Compound  Space group  Case  Theory  Static permittivity, as AMSET was given it  Polar phonon's effective energy [meV]
ordered Mg3As1.5P0.5  P-3m1  temperature: 900, bands: hse06, carriers: electrons, doping: 19  phonons at Γ and the response to a field (r2SCAN+rVV10)  21.7  32
ordered Mg0.5Hg0.25Zn0.25Se  I-42m  -  phonons at Γ and the response to a field (r2SCAN+rVV10)  10.0  21
Sn3NaCs2Sb3  P3m1  temperature: 600, bands: hse06, carriers: electrons, doping: 19  phonons at Γ and the response to a field (r2SCAN+rVV10)  12.9  12
Bi2TeS2  R3m  temperature: 900, bands: hse06, carriers: holes, doping: 19  phonons at Γ and the response to a field (r2SCAN+rVV10)  62.3  26
GaNaTe3  Pnma  temperature: 600, bands: hse06, carriers: electrons, doping: 19  phonons at Γ and the response to a field (r2SCAN+rVV10)  9.2  21
ZrMgN2  I41/amd  -  phonons at Γ and the response to a field (r2SCAN)  51.1  80